First-principles data

With r2SCAN+U+rVV10, we obtain for WPb$_{2}$F$_{8}$ (No. 2) a conduction-band effective mass of 46.00 m_e.